Simulation summary

## MnFe6Co (P4/mmm)
DFT-PBE results
volume of the conventional unit cell (Z = 1): 90.98 Å³